Ga₂V₆C (space group P4/mmm) was studied in PET-OMat-S (machine-learned potential), where its unit cell volume equals 116.4 Å³ and its number of atoms in the cell equals 9.